According to DFT-r2SCAN, V2WMn (P4/mmm) has a calculated energy gap of 0.00 eV.
At the DFT-r2SCAN level, triclinic YScMg<sub>3</sub> (P-1) shows a plasma energy ħω_p of 2.87 eV, a √⟨v_F²⟩ of 3.17 ×10⁵ m/s, a product of resistivity and mean free path of 20.6 ×10⁻¹⁶ Ω m², a min. plasma freq. of 2.55 eV, a max. plasma freq. of 3.13 eV and a ρ × λ (best axis) of 17.7 ×10⁻¹⁶ Ω m².
At the r2SCAN+rVV10 level, Cu<sub>3</sub>VSe<sub>4</sub> (100) on a cubic C (100) substrate shows a minimum atom–atom distance between film and substrate of 1.95 Å.
At the DFT-PBEsol level, orthorhombic Mn<sub>3</sub>Zn<sub>11</sub> (Immm) shows a magnetization M of 0.58 Bohr magnetons per atom.
At the r2SCAN+rVV10 level, orthorhombic AlGeTe<sub>3</sub> (Cmc2<sub>1</sub>) shows a volume per atom of 30.1 Å3/atom.
At the DFT-r2SCAN level, rhombohedral Na<sub>3</sub>Np<sub>3</sub>PuS<sub>8</sub> (R-3m) shows a formation energy of -1.91 eV per atom.
At the HSE06 with spin–orbit coupling level, CB electrons in tetragonal BaAuTeF (P4/nmm) shows a Seebeck coefficient at room temperature and a carrier concentration of 1e+18 cm⁻³ of -410 uV/K, a Seebeck coefficient at room temperature and a carrier concentration of 1e+19 cm⁻³ of -220 uV/K and a Seebeck coefficient at room temperature and a carrier concentration of 1e+20 cm⁻³ of -75 uV/K.
According to OFR2, tetragonal CaY<sub>2</sub>Pt<sub>2</sub>Au (I4mm) has a formation energy of -1.03 eV per atom.
At the DFT-HSE06 level, a Cl<sub>O</sub> center in tetragonal SrTiO<sub>3</sub> (I4/mcm) (site 4a: 0 0 0.25) (remark: further charges may be stable; By its imaginary polar vibration the perfect crystal would distort at 0 K, and these numbers are for the undistorted form) shows a (1+/0) charge transition level above the VBM of 3.39 eV and a (1+/0) charge transition level below the CBM of 0.00 eV.
At the SevenNet-0 (machine-learned potential) level, monoclinic ordered Mg<sub>0.8</sub>Hg<sub>0.2</sub>O (C2/m) shows a volume per atom of 10.8 Å3/atom.
At the DFT-r2SCAN level, tetragonal LaRh<sub>2</sub>GaSb (P4/nmm) shows an unscreened intraband plasma energy of 3.45 eV, a minimum unscreened plasma energy over polarizations of 2.82 eV, a lowest bulk plasmon energy of 13.53 eV, a total solar absorptance of an opaque surface of 46 %, a light transmittance τ<sub>v</sub> of a 10 nm layer of 28 % and a width of the hyperbolic frequency range of 0.00 eV.
At the DFT-PBEsol level, tetragonal MoNiCu (I4mm) shows a lowest optical-branch frequency at the BZ center (negative for an imaginary mode) of 165.1 cm-1.
According to r2SCAN+rVV10, monoclinic K<sub>2</sub>CO<sub>3</sub> (P2<sub>1</sub>/c) has a formation energy of -1.96 eV per atom. In experiments on it, the formation enthalpy is -1146 kJ/mol (298 K).
At the r2SCAN+rVV10 shifted to the HSE06 gap level, Rb7O2BrCl2 (Imm2) shows a calculated blueshift of the absorption onset from the bandgap of 0.27 eV, a direct absorption edge (α = 10 μm⁻¹) of 5.15 eV, a direct absorption coefficient at 589 nm of 0.00 per μm and an ideal PCE at 0.5 μm absorber thickness (direct transitions only) of 14.6 %.
According to r2SCAN+rVV10, BaAu2SnSb (I-4m2) has a volume-normalised absorption cross-section of a small spherical particle in water over 400–700 nm of 23 μm²/μm³ and a volume-normalised absorption cross-section of a small spherical particle in water over 700–1350 nm of 4.3 μm²/μm³.
At the r2SCAN with HSE06 band edges level, Li on Be's site in wurtzite BeTe (P63mc) (in the growth that favours it most) shows a defect formation energy with E<sub>F</sub> halfway between the VBM and CBM of -0.18 eV.
At the DFT-r2SCAN level, monoclinic MgV<sub>2</sub>O<sub>6</sub> (C2/c) shows a hole effective mass at 2° from the normal to the bc plane of 1.9 m_0, a hole effective mass along b of 2.2 m_0 and an effective mass of holes at 2° to the c-axis of 21 m_0.
At the DFT-r2SCAN level, orthorhombic Ba<sub>2</sub>GdInSe<sub>5</sub> (Cmc2<sub>1</sub>) shows a shear modulus G of 21 GPa and an E of 53 GPa.
At the r2SCAN with spin–orbit coupling level, triclinic C<sub>30</sub>H<sub>8</sub>F<sub>10</sub>N<sub>4</sub> (P-1) shows a valence-band spin splitting of 0.00 meV, an α (VB spin splitting) of 0.00 eV Å, a CB spin splitting of 0.00 meV and a spin-splitting coefficient α for conduction electrons of 0.00 eV Å.
According to DFT-r2SCAN, cubic BiRhSe (P2<sub>1</sub>3) has a position of the strongest Raman peak of 189 cm-1, a strongest Raman peak area as % of total spectral area of 48, a scattering efficiency of the strongest Raman line of 84000 ×10⁻⁹ per cm per sr, a total Raman scattering efficiency S of 170000 ×10⁻⁹ per cm per sr and an orientationally averaged clamped-ion permittivity of 27.06.
According to DFT-r2SCAN, tetragonal Sc<sub>4</sub>Mn<sub>3</sub>Al<sub>16</sub> (P4/mmm) has a magnetization M of 0.00 Bohr magnetons per atom.
According to r2SCAN with HSE06 band edges, a V<sub>Ti</sub> center in monoclinic TiSnO<sub>4</sub> (Cm) (site 2a: 0 0 0) has a (3-/4-) charge transition level above the VBM of 1.44 eV and a (3-/4-) charge transition level below the CBM of 2.23 eV.
According to DFT-r2SCAN, tetragonal CaAu<sub>2</sub>GaGe (P4/nmm) has a stiffness matrix element C<sub>11</sub> of 121 GPa, a stiffness matrix element C<sub>12</sub> of 52.9 GPa, a stiffness matrix element C<sub>13</sub> of 79.5 GPa, a stiffness matrix element C<sub>33</sub> of 127 GPa, a stiffness matrix element C<sub>44</sub> of 26.1 GPa and a stiffness matrix element C<sub>66</sub> of 17.8 GPa.
According to r2SCAN with HSE06 band edges, a F<sub>O</sub> center in monoclinic LaNbO<sub>4</sub> (8f site at (0.15, 0.29, 0.66)) has an emission bandwidth at room temperature for hole capture by a center of charge 0 of 0.66 eV.